DFT results

At the DFT-r2SCAN level, monoclinic Ca2Sn3O8 in C2/m (-1% axial strain in the [010] direction) shows a distance from Sn to its farthest first-shell neighbor of 2.151 angstrom and an avg. transverse strain εT of 0.306 %.
At the DFT-r2SCAN level, orthorhombic Sn2Si4C3Ge3 in Pmm2 (ε_biax = +2% in the (010) plane) shows a distance from Sn to its farthest first-shell neighbor of 2.295 angstrom and an out-of-plane strain ε⊥ for the (010) orientation of -0.935 %.
According to DFT-r2SCAN, orthorhombic ordered Sn0.5Si0.5O2 in Cmmm has a distance from Sn to its farthest first-shell neighbor of 2.073 angstrom.